DFT results

- Y2Ni2O5 [No. 10]: r²SCAN+U unit cell volume (18 atoms) 210.6 Å³
- Nb2Re2Se7Te [No. 6]: PBE+D3(BJ) cell volume V (12 atoms) 248.2 Å³
- MgCoNi2C [No. 123]: PBEsol volume of the conventional unit cell (Z = 1) 52.93 Å³, volume per atom 10.59 Å³
- Cs2SiCl5Br [No. 107]: PET-OMat-S+D3(BJ) (machine-learned potential) conventional cell volume 547.3 Å³, number of formula units Z 2
- CeAgI4 [No. 10]: r²SCAN+rVV10 volume of the unit cell (6 atoms) 231.9 Å³
- BaSrPo2 [No. 123]: PBEsol+D3 unit cell volume 161.9 Å³, number of formula units Z 1
- C22F14 [No. 12]: HSE06+D3 cell volume V 925.9 Å³, number of atoms in the cell 72
- Y2Re3Ir [No. 194]: r2SCAN cell volume (12 atoms) 220.1 Å³
- SnZnSSe [No. 26]: r²SCAN+rVV10 conventional cell volume (Z = 2) 215.8 Å³
- TiZn2 [No. 189]: HSE06 conventional cell volume 135.6 Å³, number of atoms in the cell 9
- Na4B2O5 [Cmcm]: r2SCAN unit cell volume 532.0 Å³, number of formula units Z 4, volume per atom 12.09 Å³
- InAlSb2 [P-4m2]: MACE-MPA-0+D3(BJ) (machine-learned potential) unit-cell volume 126.5 Å³, number of formula units Z 1
- NiCu2AuSn2 [I4mm]: PBEsol unit cell volume 193.3 Å³, number of atoms in the cell 12
- Li4BaN2 [No. 141]: PET-OMat-S (machine-learned potential) conventional cell volume 425.6 Å³, number of atoms in the cell 28
- Cu4As6N12O [No. 217]: PET-OMat-S (machine-learned potential) unit cell volume (46 atoms) 607.1 Å³
- In2GaSe4 [No. 156]: PBE+D3(BJ) unit cell volume (7 atoms) 190.9 Å³
- ScIr2 [No. 194]: r2SCAN volume of the unit cell 795.8 Å³, number of formula units Z 16, volume per atom 16.58 Å³
- Eu2SiN3H [No. 71]: r2SCAN volume of the unit cell 160.9 Å³, number of atoms in the cell 14, volume per atom 11.49 Å³
- TiRu3Al2 [No. 65]: HSE06 unit cell volume 161.7 Å³, number of formula units Z 2
- Al2CS [P-4m2]: PBEsol unit cell volume 60.70 Å³, number of formula units Z 1, volume per atom 15.18 Å³
- AgAl3 [No. 59]: EAM (force field) unit cell volume (8 atoms) 133.3 Å³
- BaV6O11 [P63/mmc]: RPBE cell volume V (36 atoms) 403.2 Å³
- Ge2ZrSiO6 [No. 25]: MACE-MPA-0 (machine-learned potential) volume of the conventional unit cell 129.7 Å³, number of formula units Z 1
- TaZn2Si [No. 123]: r2SCAN cell volume 57.83 Å³, number of formula units Z 1, volume per atom 14.46 Å³
- RbBaBiF6 [P3]: r²SCAN+U conventional cell volume (9 atoms) 155.1 Å³
- Sn2Pb3Se6 [C2]: PET-MAD-S 1.6 (machine-learned potential) volume of the unit cell 659.9 Å³, number of formula units Z 2
- Ba2RuBiO6 [No. 225]: r2SCAN (remark: not the ground state) unit-cell volume 612.6 Å³, number of formula units Z 4
- Cs2Mg3N2S [No. 191]: LDA unit-cell volume (8 atoms) 241.8 Å³
- Nb4PbC2 [No. 166]: r2SCAN cell volume (hexagonal axes, 21 atoms) 326.2 Å³
- ZnSiO3 [No. 161]: HSE06 volume of the conventional unit cell (hexagonal axes) 250.6 Å³, number of formula units Z 6
- Sr2CuO2ClI [No. 107]: PBEsol cell volume V (14 atoms) 280.1 Å³, volume per atom 20.01 Å³
- orthorhombic PdS2: r²SCAN0 cell volume V (12 atoms) 243.4 Å³